Computed values

- Sr3Ga2As4 in C2/c: DFT-r2SCAN unit-cell volume (36 atoms) 974.9 Å³, volume per atom 27.08 Å³
- Bi4Se4TeS in C2/m, #12: r²SCAN+rVV10 unit-cell volume 592.4 Å³, number of formula units Z 2, volume per atom 29.62 Å³
- thallium bismuth selenide (TlBiSe2) in I4/mcm, #140: DFT-r2SCAN unit-cell volume 490.6 Å³, number of atoms in the cell 16
- Ba2PtAl2 in R-3m: r²SCAN+SOC unit-cell volume (hexagonal axes) 495.2 Å³, number of formula units Z 3
- Mg2B in P-3m1, #164: DFT-r2SCAN unit-cell volume 95.22 Å³, number of atoms in the cell 6
- Ba2NiMnO6 in P-3m1, #164: r²SCAN+U unit-cell volume (10 atoms) 134.8 Å³
- Cs2CuF4 in Cmce, #64: DFT-r2SCAN unit-cell volume (28 atoms) 546.3 Å³
- FeAu2CdZn4 in R-3m: DFT-PBEsol unit-cell volume (hexagonal axes, 24 atoms) 360.1 Å³, volume per atom 15.00 Å³